Simulation summary

formula; space group; method; c_V(298 K) [J/(g K)]
magnesium cadmium oxide MgCd2O3; Cmc2_1, #36; r2SCAN meta-GGA; 0.407
LiCoF4; P21/c; r²SCAN+U; 0.869